DFT results

Calculations on the (101) Sr₂CuFeO₃S surface in P4/nmm (terminated by O over Fe, from the bulk band edges) with DFT-r2SCAN yield a surface electron affinity of 2.93 eV.
With r2SCAN+U, we obtain for SrMn2CrF8 in Cmmm a bulk over shear modulus of 3.57, a longitudinal sound speed of 5.17 km/s, a transverse sound speed of 2.34 km/s, a mean sound speed of 2.63 km/s, a Debye temperature of 320 K and a minimum lattice thermal conductivity of 0.91 W/(m K).
With DFT-HSE06, we obtain for RbLa₉Ir₄O₂₄ in I4/m a computed band gap of 1.34 eV.
When AlPO4 (phase not stated) is measured, the formation enthalpy is -1733.8 kJ/mol (single crystal, 298 K). With DFT-r2SCAN, we obtain for AlPO4 in Pnma a formation energy of -2.80 eV per atom.
With a learned potential, we obtain for SiAlTiON glass (20.5 at.% Si, 15.8 at.% Al, 2.3 at.% Ti, 45.4 at.% O and 16 at.% N) a density of 2.757 g/cm³, a number density of 80.455 atoms/nm³ and a mean coordination of the cations of 4.164.
With DFT-PBEsol, we obtain for a neutral Co antisite on the Al site (next to 6 Al, 6 Co and 2 Ir) in IrCo₄Al₅ in Cmmm (calculated in a cell of 40 atoms) a mean outward shift of the defect site's first shell of neighbours of -0.016 Å and a largest shift of a host atom of 0.038 Å.
With DFT-r2SCAN, we obtain for MgInSn₂ in P4/mmm a colour CIELAB (L*) of 93, a colour CIELAB (a*) of -1, a colour CIELAB (b*) of -1 and a colour CIELAB (C*) of 1.
Calculations on CuIn2PS2 in I-4m2 with DFT-r2SCAN yield a bulk over shear modulus of 2.47, a longitudinal sound speed of 4.81 km/s, a transverse sound speed of 2.46 km/s, a mean sound speed of 2.76 km/s, a Debye temperature of 290 K and a minimum lattice thermal conductivity of 0.68 W/(m K).
With DFT-r2SCAN, we obtain for Ca₁₀(PO₄)₆Te in P3̄ an electron density of states mass of 1.1 m_e, an effective density of conduction states at 300 K of 2.7e+19 per cm³, a distance to the next conduction band of 1.06 eV, a hole mass of 13 m_e, a hole density of states mass of 15 m_e and an effective density of valence states at 300 K of 1.5e+21 per cm³.
Calculations on Cu6Sn5 in C2/c with DFT-r2SCAN yield an absorption of a small sphere in water (400 to 700 nm) of 12 μm²/μm³ and an absorption of a small sphere in water (700 to 1350 nm) of 2.6 μm²/μm³.
With HSE06 + SOC, we obtain for n-type conduction in α-Zr₂N₂S a highest power factor over relaxation time (300 K) of 5.9 ×10¹⁰ W/(m K² s), a highest power factor over relaxation time (600 K) of 17 ×10¹⁰ W/(m K² s) and a highest power factor over relaxation time (900 K) of 30 ×10¹⁰ W/(m K² s).
Calculations on ZrFe₄Al in F4̄3m with DFT-r2SCAN yield a nearest neighbours (Fe–Fe) of 2.42 Å, a nearest neighbours (Fe–Al) of 2.85 Å and a nearest neighbours (Zr–Fe) of 2.85 Å.
Calculations on C₁₀H₁₃Cl₃N₄Ni in Cc with r2SCAN+rVV10 yield an effective density of valence states at 300 K of 2.4e+20 per cm³, a distance to the next valence band of its spin of 0.00 eV and a distance to the valence top of the other spin of 0.05 eV.
With DFT-r2SCAN, we obtain for Sc₅Al₂Bi in I4/mcm a states at the Fermi level per eV per atom of its element (Sc 3d) of 0.86, a states at the Fermi level per eV per atom of its element (Al 3p) of 0.19, a states at the Fermi level per eV per atom of its element (Bi 6s) of 0.010 and a states at the Fermi level per eV per atom of its element (Bi 6p) of 0.038.
With DFT-r2SCAN, we obtain for TmNiGa in Pnma a resistivity at 300 K (a) of 38 μΩ cm, a resistivity at 300 K (b) of 32 μΩ cm and a resistivity at 300 K (c) of 66 μΩ cm.
With r2SCAN+U+rVV10, we obtain for CsCoRhCl₆ in C2 a field gradient Vzz (Cs) of -9.82 ×10²¹ V/m², a field gradient's asymmetry (Cs) of 0.01, a quadrupole coupling size (Cs) of 0.814 MHz, a highest NQR line (Cs) of 0.175 MHz, a field gradient Vzz (Co) of 8.44 ×10²¹ V/m² and a field gradient's asymmetry (Co) of 0.02.
Calculations on AgB₂S₄O₁₆ in P1̄ with DFT-HSE06 yield a sizes of the largest moments within atomic spheres (Ag) of 0.60 μB.
With DFT-r2SCAN, we obtain for the 237Np Mössbauer parameters of Sr₅Np₅O₁₉ in P1 a mean isomer shift against NpAl2 of -46 mm/s.
With r2SCAN+rVV10, we obtain for MgGaBi in Pnma a formation energy of -0.03 eV per atom.
With a model fitted to full electron-phonon transport (PBEsol, on bands fitted to HSE06's), we obtain for orthorhombic barium silicide in Pnma a best power factor with electrons, as a mean over directions, by a model fitted to full matrix elements of 6.4 μW/(cm K²).
Calculations on YAs₃O₉ in Cc with DFT-r2SCAN yield a distance to the next valence band of 0.00 eV.
With r2SCAN+rVV10, we obtain for alphaII-oxovanadium(V) phosphate an electron density of states mass of 6.5 m_e, an effective density of conduction states at 300 K of 4.1e+20 per cm³, a distance to the next conduction band of 0.23 eV, a hole mass of 7.8 m_e, a hole density of states mass of 20 m_e and an effective density of valence states at 300 K of 2.2e+21 per cm³.
With r2SCAN shifted to the HSE06 gap, we obtain for Rb₄AgCu₃F₁₂ in I4/mmm a refractive index at 589 nm (across c) of 1.03 and a refractive index at 589 nm (along c) of 1.34.
Calculations on SrLa₂Ag₂ in Cmcm with DFT-r2SCAN yield a formation energy of -0.18 eV per atom.